[DFT-r2SCAN] CeHf2N4 (Cmcm): CIE L* = 70, a* value = -2, CIELAB b* = 13, C* = 13